Co2InNi2ScSn2 (space group P-4m2, No. 115) | r2SCAN (remark: the magnetic order is undecided) | maximum atomic magnetic moment μ_max: 1.48 Bohr magnetons | spontaneous magnetization: 0.00 T | abs(P(EF)): 0.00 % | magnetic energy difference ΔE = E_other − EFM (lowest-energy other order): -2 meV per magnetic atom
FeNiSi (space group Pnma, No. 62) | r2SCAN | maximum atomic magnetic moment μ_max: 2.32 Bohr magnetons | spontaneous magnetization: 0.00 T | abs(P(EF)): 0.00 % | magnetic energy difference ΔE = E_other − EFM (lowest-energy other order): -17 meV per magnetic atom
MgFeIr2 (space group Fm-3m) | r2SCAN | maximum atomic magnetic moment μ_max: 3.42 Bohr magnetons | spontaneous magnetization: 0.87 T | abs(P(EF)): 51 % | magnetic energy difference ΔE = E_other − EFM (lowest-energy other order): 34 meV per magnetic atom
CoLa2O6Sr (space group P-1, No. 2) | r2SCAN+U | maximum atomic magnetic moment μ_max: 2.73 Bohr magnetons | spontaneous magnetization: 0.00 T | magnetic energy difference ΔE = E_other − EFM (lowest-energy other order): -194 meV per magnetic atom
V3Mn2Ru (space group P4/mmm) | r2SCAN+rVV10 | maximum atomic magnetic moment μ_max: 2.71 Bohr magnetons | spontaneous magnetization: 0.01 T | abs(P(EF)): 6 %
O4VZr (space group C2/c, No. 15) | r2SCAN+U | maximum atomic magnetic moment μ_max: 0.77 Bohr magnetons | spontaneous magnetization: 0.00 T | magnetic energy difference ΔE = E_other − EFM (lowest-energy other order): -1.6 meV per magnetic atom
Cu2O5Y2 (space group I41/amd, No. 141) | r2SCAN | maximum atomic magnetic moment μ_max: 0.55 Bohr magnetons | spontaneous magnetization: 0.00 T | magnetic energy difference ΔE = E_other − EFM (lowest-energy other order): -67 meV per magnetic atom
Ga3SiY4 (space group Pmm2, No. 25) | r2SCAN (remark: the magnetic order is undecided) | maximum atomic magnetic moment μ_max: 0.12 Bohr magnetons | spontaneous magnetization: 0.08 T | abs(P(EF)): 7 % | magnetic energy difference ΔE = E_other − EFM (lowest-energy other order): 11 meV per magnetic atom